With DFT-r2SCAN, we obtain for Ga$_{2}$La$_{5}$P (Pnma, No. 62) an EFG V$_{zz}$ (Ga) of 3.05 ×10²¹ V/m², a Ga-site field-gradient asymmetry parameter of 0.65, an absolute value of the nuclear quadrupole coupling constant of gallium of 12.6 MHz, a highest-frequency Ga NQR line of 6.74 MHz, an EFG V$_{zz}$ (P) of 1.65 ×10²¹ V/m² and a P-site field-gradient asymmetry parameter of 0.57. With HISS, we obtain for Pd$_{2}$LaBaSb$_{2}$ (P$\bar{3}$m1, No. 164) a volume per atom of 27.7 A^3/atom. With MS2, we obtain for Mg$_{5}$OSe$_{4}$ (Immm, No. 71) a harmonic mean of the directional hole effective masses of 0.507 m0. With DFT-HSE06, we obtain for CuAlTe2 (R3m) (+4.5% uniaxial strain along [1-100]) an energy difference ΔE with respect to the unstrained lattice of 11.42 meV/atom and a stress along the uniaxial loading direction (positive for tension) of 2.932 GPa. Calculations on BaAg2GeSi (Fmm2) with HSE12s yield a theoretical band gap of 0.00 eV. Calculations on Pt6GaSb (Fm-3m) with DFT-HSE06 yield a density of states within about 0.2 eV of the Fermi energy of 0.310 states/eV per atom. Calculations on the SnIr$_{2}$U$_{2}$ (201) surface (P4/mbm, No. 127) (outermost layer Ir, subsurface U) with DFT-r2SCAN yield a mean of the two principal surface stresses (tension positive) of 1.3 N/m. Calculations on Sc3Ni2RhSn3 (P-62m) with DFT-r2SCAN yield a scandium 3d occupation number per atom of 1.9, a centre of gravity of the occupied Sc 3d states with respect to the Fermi energy of -2.05 eV, a nickel 3d occupation number per atom of 8.9, a centre of gravity of the occupied Ni 3d states with respect to the Fermi energy of -1.86 eV, a rhodium 4d occupation number per atom of 8.5 and a centre of gravity of the occupied Rh 4d states with respect to the Fermi energy of -2.82 eV.